Simulation summary

We ran rVV10 on ZrMoS3Te [P3m1, #156] and found that its unit cell volume (6 atoms) is 135.8 Å³ and its volume per atom is 22.64 Å³.

We ran r2SCAN on CuNiGe2O6 [P-1, #2] and found that its unit cell volume is 108.2 Å³ and its number of formula units Z is 1.

We ran HSE12 on VNi [Pm-3m] and found that its cell volume is 25.94 Å³ and its number of atoms in the cell is 2.

When Hf3TiN4 [P-6m2, #187] is calculated with r2SCAN, the unit cell volume is 88.95 Å³, the number of formula units Z is 1 and the volume per atom is 11.12 Å³.

When YAuPb [F-43m, #216] is calculated with r²SCAN+rVV10, the conventional cell volume is 309.2 Å³ and the number of formula units Z is 4.

We ran r²SCAN+rVV10 on Ag3NbSe4 [P-43m] and found that its volume of the unit cell (Z = 1) is 229.8 Å³.

When HfTi4W [Cmmm, #65] is calculated with r2SCAN, the unit cell volume is 215.0 Å³ and the number of formula units Z is 2.

When CsSbF6 [R-3, #148] is calculated with PBE, the volume of the unit cell (hexagonal axes) is 481.3 Å³ and the number of atoms in the cell is 24.

We ran PBE on ScTaO4 [C2/c, #15] and found that its volume of the unit cell is 271.5 Å³, its number of formula units Z is 4 and its volume per atom is 11.31 Å³.

When TiSiC2 [R3m, #160] is calculated with PET-MAD-S 1.6 (machine-learned potential), the unit cell volume (hexagonal axes, Z = 3) is 140.0 Å³.

When GeSnO4 [P312] is calculated with PBEsol, the unit cell volume (12 atoms) is 245.5 Å³.

We ran optB88-vdW on Sn3Ge7 [Cm] and found that its volume of the conventional unit cell is 558.4 Å³ and its number of formula units Z is 2.

When Na2Ga2Si3GeO12 [P1, #1] is calculated with PBEsol, the volume of the unit cell is 215.8 Å³, the number of atoms in the cell is 20 and the volume per atom is 10.79 Å³.

We ran PBE+D3(BJ) on In2GaAlS6 [R3] and found that its volume of the unit cell (hexagonal axes) is 594.2 Å³ and its number of atoms in the cell is 30.

We ran r2SCAN on CaPtAuAl5 [Imm2, #44] and found that its unit cell volume (Z = 2) is 296.6 Å³.

When NaAgO2 [C2/m, #12] is calculated with PBEsol, the unit cell volume (Z = 2) is 104.0 Å³.

When Ga3Al2P4Sb [R3m, #160] is calculated with r2SCAN, the unit cell volume (hexagonal axes) is 657.2 Å³, the number of formula units Z is 3 and the volume per atom is 21.91 Å³.

We ran r2SCAN on ZnMo2O7 [C2] and found that its unit cell volume (20 atoms) is 254.4 Å³ and its volume per atom is 12.72 Å³.

We ran HSE06 on HfV4W [F-43m, #216] and found that its unit cell volume (Z = 4) is 356.1 Å³.

We ran r2SCAN on Ca2PbSnTe4 [P4/mmm, #123] and found that its cell volume V (Z = 1) is 265.7 Å³.

When YSeS [P4/nmm, #129] is calculated with r2SCAN, the cell volume V (6 atoms) is 128.3 Å³ and the volume per atom is 21.38 Å³.

When sulvanite-type Cu3TaSe4 is calculated with r²SCAN+rVV10, the volume of the unit cell is 176.9 Å³ and the number of formula units Z is 1.

When Co2FeAl4 [I4mm] is calculated with PBEsol, the volume of the conventional unit cell is 179.3 Å³ and the number of atoms in the cell is 14.

We ran r2SCAN on In2SiF6 [P-3m1, #164] and found that its cell volume is 139.2 Å³, its number of formula units Z is 1 and its volume per atom is 15.47 Å³.